{"compound": "rhombohedral CdBr₂", "space_group": "R-3m, rhombohedral", "method": "HSE", "calculated layer band gap [eV]": 4.57}
{"compound": "orthorhombic Ag₂SnS₂Te", "space_group": "Cmc2₁, orthorhombic", "system": "+0.5% uniaxial strain along [100]", "method": "HSE", "volume [Å³/atom]": 27.6}
{"compound": "β-brass (CuZn)", "space_group": "Pm-3m, cubic", "method": "r²SCAN+rVV10", "calculated band gap [eV]": 0.00, "measured": "band gap 0 eV (metallic, no gap)"}
{"compound": "monoclinic ZrPO₄", "space_group": "Cm, monoclinic", "method": "r²SCAN", "energy above hull [meV/atom]": 101, "cohesive energy [eV/atom]": 6.36, "density [g/cm³]": 3.74}
{"compound": "triclinic AgTi₄(PO₄)₆", "space_group": "P-1, triclinic", "method": "r²SCAN", "formation energy [eV/atom]": -2.61}
{"compound": "monoclinic RbBiCuCl₆", "space_group": "C2, monoclinic", "method": "HSE", "calculated band gap [eV]": 2.46}
{"compound": "tetragonal BaMg₂Ni₃", "space_group": "P4/mmm, tetragonal", "method": "GGA-PBEsol", "bulk modulus [GPa]": 62}
{"compound": "Zn2VIO7", "space_group": "Pc", "method": "r²SCAN", "bulk over shear modulus": 2.42, "longitudinal sound speed [km/s]": 4.99, "transverse sound speed [km/s]": 2.57, "mean sound speed [km/s]": 2.88, "Debye temperature [K]": 365, "minimum lattice thermal conductivity [W/(m K)]": 1.0}
{"compound": "orthorhombic AgCu₂PS₄", "space_group": "Pmn2₁, orthorhombic", "system": "CB electrons", "method": "r²SCAN with spin–orbit coupling", "Seebeck coefficient at 600 K (doping 1e+18 per cm³) [μV/K]": -520, "Seebeck coefficient at 600 K (doping 1e+19 per cm³) [μV/K]": -334, "Seebeck coefficient at 600 K (doping 1e+20 per cm³) [μV/K]": -206, "Seebeck coefficient at 600 K (doping 1e+21 per cm³) [μV/K]": -108}
{"compound": "KLiCuF6", "space_group": "C2/m", "method": "r²SCAN", "volume [Å³/atom]": 12.9}
{"compound": "orthorhombic Ag₂SiS₃", "space_group": "Cmc2₁, orthorhombic", "method": "GW (G0W0@r²SCAN)", "calculated band gap [eV]": 2.48}
{"compound": "glassy Si₀.₂₇B₀.₃₆C₀.₁₃N₀.₂₄ (2.659 g/cm3)", "method": "r²SCAN with HSE06's shift", "remark": "a learned potential made the glass; this method failed a lab check: refractive index", "refractive index at 633 nm": 3.091}
{"compound": "P63/mmc BaNiO3(11-20) on Pn-3m SiC2N4(100)", "method": "r²SCAN+rVV10", "work of separation [J/m²]": 0.57, "shortest distance across [Å]": 1.63, "interface dipole [eV]": 0.00}
{"compound": "hexagonal GaTe", "space_group": "P63/mmc", "system": "N on Te's site, in the growth that favours it most", "method": "r²SCAN+rVV10 with HSE06 band edges", "formation energy with Fermi level at valence band top (charge 0) [eV]": 2.29, "formation energy with Fermi level at valence band top (charge -1) [eV]": 2.32}
{"compound": "tetragonal Ta₂NbSi₂", "space_group": "P4/mbm, tetragonal", "method": "GGA-PBEsol", "bulk modulus [GPa]": 217}
{"compound": "trigonal MnNiSe₂O₈", "space_group": "P-3m1, trigonal", "method": "r²SCAN+rVV10", "remark": "not the ground state", "largest spin moment on one atom [μB]": 4.508}